{"compound": "(010)-oriented Ta3Sm2NdO12 surface", "space_group": "C2/c", "system": "against: SiC", "method": "r2SCAN", "remark": "4f levels left out", "surface semilocal ionisation energy [eV]": 7.52, "surface semilocal electron affinity [eV]": 2.93}
{"compound": "VMgBr4", "space_group": "P2/m", "method": "HSE06", "computed band gap [eV]": 4.34}
{"compound": "AlZn2AgTe4", "space_group": "I-42m", "method": "optPBE-vdW", "lowest optical phonon at the zone centre (negative if imaginary) [cm⁻¹]": 38.00}
{"compound": "V6CoAs", "space_group": "Pm-3", "method": "r2SCAN + spin-orbit coupling", "orbital moments (spins along a, Co) [μB]": 0.041}